{"compound": "Ba3InCmS6", "space_group": "#167", "method": "r2SCAN+rVV10", "shortest In–S distance [Å]": 2.64, "shortest Cm–S bond length [Å]": 2.81, "shortest Ba–S distance [Å]": 3.16}
{"compound": "AgHBrI", "space_group": "#6", "method": "MS0", "formation energy per atom [eV/atom]": -0.22}